DFT results

| crystal | symmetry | functional | result |
|---|---|---|---|
| NpRu$_{2}$Si$_{2}$ | #139 | PET-OMat-S (machine-learned potential) | unit-cell volume (10 atoms) 166.9 Å³ |
| Cu$_{2}$Pd$_{3}$Zr$_{2}$ | #12 | r2SCAN | unit-cell volume (Z = 2) 220.6 Å³ |
| niobium tetrafluoride | #139 | LDA | unit-cell volume 118.2 Å³; number of formula units Z 2 |
| F$_{6}$PdSn | #166 | HSE06 | unit-cell volume (hexagonal axes, Z = 3) 320.0 Å³ |
| CuPRb$_{2}$ | #63 | r2SCAN+rVV10 | unit-cell volume (16 atoms) 454.7 Å³; volume per atom 28.42 Å³ |
| N$_{5}$Nb$_{3}$TaV | #156 | PET-OMat-S (machine-learned potential) | unit-cell volume (10 atoms) 106.2 Å³; volume per atom 10.62 Å³ |
| CaEu$_{2}$H$_{6}$ | #189 | r2SCAN+rVV10 | unit-cell volume 226.4 Å³; number of atoms in the cell 18 |
| S | P3221 | revPBE+D3(BJ) | unit-cell volume (3 atoms) 64.19 Å³ |
| SnSi3Ge4 | P-43m | PW91 | unit-cell volume 194.4 Å³; number of formula units Z 1 |
| AuGa$_{2}$Mg$_{4}$Pt$_{3}$ | #5 | r2SCAN | unit-cell volume 354.5 Å³; number of atoms in the cell 20; volume per atom 17.73 Å³ |
| SiSSe | Cmmm | optPBE-vdW | unit-cell volume (Z = 4) 313.4 Å³ |
| AgK$_{3}$Mo$_{4}$O$_{12}$ | #229 | r2SCAN | unit-cell volume 478.0 Å³; number of atoms in the cell 40 |
| InLaYAl | F-43m | PET-MAD-S 1.6 (machine-learned potential) | unit-cell volume (Z = 4) 439.0 Å³ |
| Tl2PuTa3O12 | R-3m | r2SCAN+U | unit-cell volume (hexagonal axes, 54 atoms) 878.0 Å³ |
| A15 SbV$_{3}$ | - | LAK | unit-cell volume (8 atoms) 122.7 Å³ |
| La2PtMgN | P4/mmm | r2SCAN | unit-cell volume (5 atoms) 107.3 Å³ |